Simulation summary

At the r2SCAN+U level, CoZnCsF6 (space group Imma) shows a cell volume V (Z = 4) of 554.0 Å³.